{"compound": "PS", "space_group": "#15", "method": "r²SCAN+D3(BJ)", "unit cell volume (32 atoms) [Å³]": 738.0, "volume per atom [Å³]": 23.06}